Computed values

crystal  space group  case  functional  surface ionization potential [eV]
AlKH4P4O14(0 1 0) slab  P-1, #2  terminated by half a layer of KH2, with O beneath, from the bulk band edges  r2SCAN+rVV10  6.59
LaCuMnSe3 (lanthanum copper manganese selenide)  P21/m, #11  (0 0 1) slab, Se-terminated, with MnSe beneath, from the bulk band edges  HSE  5.70